First-principles data

Crystal & Space group & Theory & Remark & Result \\
\hline
BaIrZn2 & Cmcm & r²SCAN & - & unit-cell volume 368.6 Å³; number of formula units Z 4 \\
tetragonal TlSe & - & r²SCAN & - & unit-cell volume 470.1 Å³; number of formula units Z 8; volume per atom 29.38 Å³ \\
SiC & Pmm2 & SevenNet-0 (machine-learned potential) & doubtful: it relaxed to a cell whose proportions differ from the given one's by over 8% & unit-cell volume 125.7 Å³; number of atoms in the cell 12; volume per atom 10.48 Å³ \\
Zr3Rh & Pm-3n & PBEsol & - & unit-cell volume (Z = 2) 154.0 Å³ \\